DFT results

Crystal & Space group & Case & Method & Remark & Result \\
\hline
Ni4Ga3 & R-3 & - & r2SCAN & - & EFG tensor eigenvalue V$_{zz}$ for Ga -2.12 ×10²¹ V/m²; EFG asymmetry parameter η at the Ga site 0.37; magnitude of C$_Q$(Ga) 8.78 MHz; highest Ga NQR frequency 4.49 MHz \\
ordered CoAs$_{0.25}$P$_{0.75}$ & Pm, monoclinic & - & r2SCAN & - & Fermi-level DOS projected onto Co 3d orbitals (per eV per Co atom) 0.39; Fermi-level DOS projected onto As 4s orbitals (per eV per As atom) 0.036; Fermi-level DOS projected onto As 4p orbitals (per eV per As atom) 0.16; Fermi-level DOS projected onto P 3p orbitals (per eV per P atom) 0.16 \\
Rh4CuAl5 & P4/mmm & - & BLYP & - & E$_{form}$ -0.9 eV atom⁻¹ \\
Co$_2$Ir$_4$Rh$_3$ & C2/m, monoclinic & - & r2SCAN & - & magnitude of the Co spin magnetic moment with spin-orbit coupling 2.22 μ_B; magnitude of the Rh spin magnetic moment with spin-orbit coupling 0.41 μ_B; magnitude of the Ir spin magnetic moment with spin-orbit coupling 0.15 μ_B \\
ScOF & F-43m & - & HSE06+BSE & - & binding energy E$_{bind}$ of the lowest momentum-direct exciton 1.116 eV; optical gap (lowest bright exciton) 6.008 eV; index of refraction n at a wavelength of 589 nm accounting for electron-hole attraction 2.105 \\
Cr$_2$B (dichromium boride) & I4/mcm, tetragonal & tellurium-on-boron substitution (TeB), 1 out of 8 & r2SCAN & - & length of lattice vector a 5.262 Å; lattice parameter c 4.332 Å; average nearest-neighbor distance at the 10-coordinate dopant site 2.420 Å; ΔV/V (per-atom volumes) 8.285 % \\
IrMnSe$_4$ & P2/m, monoclinic & - & r²SCAN+rVV10 & - & Fermi-level DOS projected onto Mn 3d orbitals (per eV per Mn atom) 0.18; Fermi-level DOS projected onto Ir 5d orbitals (per eV per Ir atom) 0.64; Fermi-level DOS projected onto Se 4p orbitals (per eV per Se atom) 0.36 \\
Al$_2$Au$_8$Cu & P$\bar{1}$, triclinic & - & r2SCAN & - & minimum gold–aluminum bond distance d$_{min}$ 2.56 Å; minimum copper–gold bond distance d$_{min}$ 2.71 Å \\
CoIrNi$_4$ & P$\bar{1}$, triclinic & - & r2SCAN & - & mean Bader atomic volume of cobalt 10.0 Å³; mean Bader atomic volume of nickel 10.5 Å³; mean Bader atomic volume of iridium 16.1 Å³ \\
BaZnBe2O4 & P-62c & - & r2SCAN & - & shear modulus μ 70 GPa; Young's modulus (Y) 179 GPa \\
Mg$_2$O$_8$Sn$_3$ & P6$_3$mc, hexagonal & - & r²SCAN+rVV10 & - & E$_{form}$ -2.2 eV atom⁻¹ \\
Al$_2$IrLa$_8$ & C2/m, monoclinic & - & r2SCAN & - & N(E$_F$) 0.90 per eV per atom \\
Bi$_2$GeSe$_4$ & R$\bar{3}$m, rhombohedral & pressurized to 0.5 GPa & optB86b-vdW & - & computed band gap 0.3 eV \\
Co$_4$Hf$_2$Si$_4$Zr & Immm, orthorhombic & - & r2SCAN & - & elastic stiffness constant C$_{11}$ 310 GPa; elastic stiffness constant C$_{12}$ 135 GPa; elastic stiffness constant C$_{13}$ 98.7 GPa; elastic stiffness constant C$_{22}$ 332 GPa; elastic stiffness constant C$_{23}$ 98.4 GPa; elastic stiffness constant C$_{33}$ 376 GPa \\
monoclinic zirconium oxide & P2$_1$/c, monoclinic & aluminum-calcium pair (AlZr–CaZr) & r2SCAN & the host may rearrange around Al_Zr–Ca_Zr(-1); the host may rearrange around Ca_Zr(0) & pairing energy (positive means attraction) for Al$_\text{Zr}^{-}$ + Ca$_\text{Zr}^{0}$ -> (Al$_\text{Zr}$-Ca$_\text{Zr}$)$^{-}$ 1.23 eV \\
CrGaNiO$_4$ & P4$_1$22, tetragonal & - & r²SCAN+U & - & E$_{form}$ -2.0 eV atom⁻¹ \\